Ni5Be2Bi (P4/nmm)
functional: r2SCAN
remark: the magnetic order is undecided
magnetic moment: 0.00 μB per atom

orthorhombic Co2Sc3Si3 (Cmcm, no. 63)
functional: r2SCAN
remark: the magnetic order is undecided
magnetic moment: 0.00 μB per atom